[r2SCAN] La2PtAuZn4 (Amm2): mean density of states in a window of roughly ±0.4 eV centred on EF = 0.539 states/eV per atom
[HSE06] TiTaCo2 (P4/mmm): mean density of states in a window of roughly ±0.4 eV centred on EF = 0.316 states/eV per atom
[PBEsol] WTlOBr4 (C2/m): mean density of states in a window of roughly ±0.4 eV centred on EF = 0.577 states/eV per atom
[PBEsol] Zr2PtPdAl2 (P-6m2), Cu substitutional on Pd, on 1 of 6 sublattice sites: mean density of states in a window of roughly ±0.4 eV centred on EF = 0.607 states/eV per atom
[r2SCAN+SOC] Ga4AlPN3Sb (Cm) (remark: doubtful): mean density of states in a window of roughly ±0.4 eV centred on EF = 0.086 states/eV per atom
[r2SCAN] Sr3FeO (Pm-3m): mean density of states in a window of roughly ±0.4 eV centred on EF = 1.273 states/eV per atom, spin polarization ratio near the Fermi energy = -58.12 %, maximum spin magnetic moment on a single atom = 3.223 μB
[PBEsol] B7NSb6 (I-4m2): mean density of states in a window of roughly ±0.4 eV centred on EF = 0.086 states/eV per atom
[r2SCAN] In3Ga3N3PAs2 (P1), at p = 1.5 GPa: mean density of states in a window of roughly ±0.4 eV centred on EF = 0.138 states/eV per atom
[HISS+SOC] ordered Ba0.5Ca0.5Mg (C2/m): mean density of states in a window of roughly ±0.4 eV centred on EF = 0.775 states/eV per atom
[PBEsol] BaScRhO6 (P-31c), under biaxial strain of -3% in the (0001) plane, other dimensions fixed: mean density of states in a window of roughly ±0.4 eV centred on EF = 0.616 states/eV per atom, spin polarization ratio near the Fermi energy = 22.68 %, maximum spin magnetic moment on a single atom = 0.704 μB, strain energy = 21.55 meV per atom, average in-plane stress (σxx + σyy)/2 (tensile > 0) = -7.711 GPa
[BLYP] TiTaCu (P4/nmm), neutral interstitial C, 24-site supercell: mean density of states in a window of roughly ±0.4 eV centred on EF = 0.849 states/eV per atom
[r2SCAN] Nb2WHfO8 (Cmmm): mean density of states in a window of roughly ±0.4 eV centred on EF = 0.404 states/eV per atom, isotropic shear modulus μ (Hill approximation) = 103.0 GPa, Young's modulus (Voigt–Reuss–Hill average) = 272.5 GPa, Poisson's ratio (Hill) = 0.322, polycrystalline longitudinal sound velocity = 7.062 km s⁻¹, transverse sound velocity vt of the polycrystalline aggregate = 3.618 km s⁻¹